Simulation summary

crystal  space group  system  theory  remark  formation energy for E$_{F}$ in the middle of the band gap [eV]
trigonal BaGaSnH  P3m1  Sn$_{i}$, in equilibrium with the phases into which the crystal would decompose  r2SCAN with HSE06 band edges  -  3.72
CuInTe2  I-42d  interstitial H, in the growth that favours it most  r2SCAN+rVV10 with HSE06 band edges  -  1.98
triclinic C$_{14}$H$_{11}$LiO$_{4}$  P$\bar{1}$  V$_{C}$, site 2i at 0.01 0.29 0.78, in equilibrium with the phases into which the crystal would decompose  r2SCAN+rVV10 with HSE06 band edges  further charges may be stable  0.55
orthorhombic Ba$_{2}$Y(CO$_{3}$)$_{2}$F$_{3}$  Pbcn  K$_{Ba}$, in the growth that favours it most  r2SCAN with HSE06 band edges  further charges may be stable  -1.09
monoclinic Cu$_{2}$HgSiSe$_{3}$S  Cm  V$_{Cu}$, in the growth that favours it most  r2SCAN with HSE06 band edges  -  0.29
monoclinic In$_{2}$Te$_{2}$Se  Cc  Mg$_{In}$, site 4a at 0 0.09 0, in the growth that favours it most  r2SCAN+rVV10 with HSE06 band edges  -  0.83
tetragonal ordered Mg$_{0.5}$Hg$_{0.5}$SnP$_{2}$  I$\bar{4}$  vanadium substitutional on Sn, site 2d at 0 0.5 0.75, in the growth that favours it most  r2SCAN+rVV10 with HSE06 band edges  -  1.78
tetragonal ordered BeSn$_{0.5}$Si$_{0.5}$As$_{2}$  I$\bar{4}$  H$_{i}$, in the growth that favours it most  r2SCAN with HSE06 band edges  -  1.95
Sc2Se2S  C2/m  interstitial S, in the growth that favours it most  r2SCAN with HSE06 band edges  further charges may be stable  1.62
half-Heusler TaCoSn  -  C$_{Sn}$, in the growth that favours it most  r2SCAN with HSE06 band edges  further charges may be stable  5.17
monoclinic ordered CdSnAs$_{0.5}$P$_{1.5}$  C2  V$_{As}$, in the growth that favours it most  r2SCAN+rVV10 with HSE06 band edges  further charges may be stable  1.37
sillenite Bi$_{12}$TiO$_{20}$  -  O$_{i}$, in the growth that favours it most  r2SCAN with HSE06 band edges  further charges may be stable  1.64
monoclinic Bi$_{2}$WO$_{4}$(TeO$_{3}$)$_{2}$  C2/c  N$_{O}$, site 8f at 0.22 -0.0 0.45, in the growth that favours it most  r2SCAN+rVV10 with HSE06 band edges  -  3.09
cubic iridium triarsenide  Im$\bar{3}$  V$_{Ir}$, in the growth that favours it most  r2SCAN with HSE06 band edges  further charges may be stable  1.75
SrBiO3  C2/c  Cl on O's site, site 8f at 0.08 0.23 0.06, in equilibrium with the phases into which the crystal would decompose  r2SCAN with HSE06 band edges  further charges may be stable  2.29
monoclinic Cd$_{2}$(SO$_{4}$)(OH)$_{2}$  C2/c  H$_{i}$, in the growth that favours it most  r2SCAN with HSE06 band edges  -  0.65
rhombohedral magnesium thioaluminate  R$\bar{3}$m  Al$_{Mg}$, in the growth that favours it most  r2SCAN+rVV10 with HSE06 band edges  -  -0.68
lakargiite (calcium zirconium trioxide)  -  V$_{Ca}$, in the growth that favours it most  r2SCAN with HSE06 band edges  further charges may be stable  0.59
monoclinic In$_{6}$Se$_{7}$  P2$_{1}$/m  P$_{Se}$, site 2e at 0.24 0.25 0.23, in the growth that favours it most  r2SCAN+rVV10 with HSE06 band edges  -  0.60
tilasite (CaMg(AsO$_{4}$)F)  -  Mn$_{Mg}$, in the growth that favours it most  r2SCAN with HSE06 band edges  -  0.31
monoclinic CaB$_{5}$O$_{8}$(OH)·H$_{2}$O  P2$_{1}$/c  Cl$_{O}$, site 4e at 0.47 0.59 0.74, in the growth that favours it most  r2SCAN+rVV10 with HSE06 band edges  -  2.46
SiB3  Imma  B vacancy, site 8h at 0 0.07 0.73, in the growth that favours it most  r2SCAN with HSE06 band edges  further charges may be stable  3.00
orthorhombic MgGaF$_{5}$  C222$_{1}$  Sn$_{Ga}$, in the growth that favours it most  r2SCAN with HSE06 band edges  -  -0.22
rhombohedral As$_{2}$Te$_{2}$Se  R$\bar{3}$m  V$_{Te}$, in the growth that favours it most  r2SCAN+rVV10 with HSE06 band edges  further charges may be stable  0.94